Calculated properties

| compound | symmetry | theory | remark | result |
|---|---|---|---|---|
| rhombohedral Cu3Mn | No. 166 | PBEsol | not the ground state | magnetic moment 0.86 μ_B/atom |
| orthorhombic Mn5Co6Sb | No. 71 | r²SCAN | metallic, and in good metals electrons carry most of the heat | bulk-to-shear modulus ratio 1.73; longitudinal sound velocity 6.35 km/s; transverse speed of sound 3.63 km/s; average elastic wave velocity v_m 4.03 km/s; Debye temp. 523 K; minimum phonon thermal conductivity 1.4 W/(m·K) |
| Ti2Pt3Ag | C2/m | r²SCAN | - | mass per unit volume 13.74 g/cm³; decomposition energy ΔE_d (compound minus competing phases) 45 meV per atom; atomisation energy per atom 5.68 eV per atom; D(E_F) 0.44 per eV per atom |
| orthorhombic Ta5Au | No. 65 | r²SCAN | - | average volume per atom 17.7 A^3/atom |